Compound & Space group & Case & Method & Remark & Result \\
\hline
Ge$_4$Se$_9$ & Pca2$_1$ & - & r²SCAN+rVV10 & - & bulk/shear modulus ratio 1.44; compressional wave velocity 2.52 km s⁻¹; transverse acoustic velocity 1.51 km s⁻¹; average speed of sound 1.67 km s⁻¹; θ$_{Debye}$ 162 K; minimum phonon thermal conductivity 0.33 W m-1 K-1 \\
Hf$_2$N$_2$Se & P6$_3$/mmc & Se$_\text{i}$ & HSE06 & further charges may be stable & transition level (0/+2) above E$_v$ 0.63 eV; transition level (0/+2) below E$_c$ 0.84 eV \\
Bi$_3$O$_5$ & P$\bar{1}$ & hole transport & r²SCAN + SOC & The undoped crystal's own electrons and holes change the coefficient by 10 μV/K or more up to 10¹⁸ per cm³ at 900 K, and the second set's often at heavier doping and lower temperature too. Those values hang on the gap, and on giving electrons and holes the same relaxation time. r2SCAN usually makes a gap too narrow. HSE06 gives these bands a gap of 2.10 eV & Seebeck coefficient at 600 K and a carrier concentration of 1e+18 cm⁻³ 734 uV/K; Seebeck coefficient at 600 K and a carrier concentration of 1e+19 cm⁻³ 536 uV/K; Seebeck coefficient at 600 K and a carrier concentration of 1e+20 cm⁻³ 338 uV/K; Seebeck coefficient at 600 K and a carrier concentration of 1e+21 cm⁻³ 140 uV/K \\
Li$_2$TlNO$_4$ & I$\bar{4}$2m & - & r2SCAN & - & minimum optical phonon frequency ω$_{min}$ at the Γ point (imaginary modes negative) 47.84 cm^-1; direction-averaged optical dielectric constant 3.840; n$_∞$ (orientational average) 1.960; birefringence Δn (n$_e$ − n$_o$) -0.002 \\
ZnSbAsO$_6$ & P4$_2$nm & - & r2SCAN & - & magnetization M 0.00 Bohr magnetons per atom \\
CuSbSe & Pmn2$_1$ & - & r2SCAN & - & formation enthalpy -0.10 eV per atom \\
Ba$_2$BiVO$_6$ & Cmc2$_1$ & - & r2SCAN & - & bulk/shear modulus ratio 2.57; compressional wave velocity 3.44 km s⁻¹; transverse acoustic velocity 1.74 km s⁻¹; average speed of sound 1.95 km s⁻¹; θ$_{Debye}$ 218 K; minimum phonon thermal conductivity 0.54 W m-1 K-1 \\
C$_5$RuSe$_5$ & C2/c & at 2 GPa & r²SCAN+rVV10+SOC & - & effective mass of electrons 4.15 m_0 \\
Sc$_4$NO$_3$ & Pm$\bar{3}$m & - & OFR2 & - & atomic volume 10.9 Å3/atom \\
Cs2Zr(IO3)6 & R-3 & I 3d5/2 core level & HSE06 & - & binding energy E$_B$ (E$_{VBM}$ = 0) 618.23 eV \\
InSiTe$_3$ & C2/m & Sb$_\text{Te}$, site 8j at 0.24 0.17 0.74, in the growth that favours it most & r²SCAN+rVV10 with HSE06 band edges & - & formation energy at the VBM for charge state +1 0.73 eV; formation energy at the VBM for charge state 0 1.08 eV; formation energy at the VBM for charge state -1 1.51 eV \\
C$_{13}$H$_9$N$_3$O$_6$S$_4$ & P$\bar{1}$ & - & r²SCAN+rVV10 & - & C 2p PDOS per atom integrated over occupied states 2.6; centroid of the occupied C 2p PDOS (E$_{VBM}$ = 0) -6.45 eV; H 1s PDOS per atom integrated over occupied states 0.6; centroid of the occupied H 1s PDOS (E$_{VBM}$ = 0) -7.38 eV; O 2p PDOS per atom integrated over occupied states 4.3; centroid of the occupied O 2p PDOS (E$_{VBM}$ = 0) -5.41 eV \\
orthorhombic Y$_4$C$_5$ (010)/orthorhombic Ca$_2$SiO$_4$ (100) & - & - & r²SCAN+rVV10 & - & shortest interfacial contact distance 2.30 Å; interface dipole potential 3.05 eV \\
La$_8$Co$_2$C & C2/m & - & r2SCAN & - & K$_0$ 21 GPa \\
Ba2Zr7O16 & R-3 & O vacancy, site 18f at 0.01 0.29 0.14 & HSE06 & further charges may be stable & double donor level (+1/+2) above E$_v$ 3.78 eV; double donor level (+1/+2) below E$_c$ 1.64 eV; donor level (0/+1) above E$_v$ 3.99 eV; donor level (0/+1) below E$_c$ 1.44 eV \\
Ba2As & Fm-3m & - & r2SCAN & - & lattice constant a 7.848 Å \\